Within DFT-r2SCAN, Dion–Jacobson CsNdTa2O7 (P4/mmm) is found to have a distance to the next valence band of 0.00 eV. CaPt3Ge2 (P6/mmm) was studied in DFT-r2SCAN, where its formation energy equals -0.69 eV/atom.